Computed values

crystal & symmetry & system & functional & E$_{CBM}$ − E$_{SS}$ (lowest unoccupied surface state) [eV] & isotropic surface stress f (tensile positive) [N/m] \\
\hline
FeB$_{4}$O$_{7}$ & P2$_{1}$/m & (100) surface plane, BO-terminated, with 3 O beneath & r2SCAN+U & 0.77 & 1.8 \\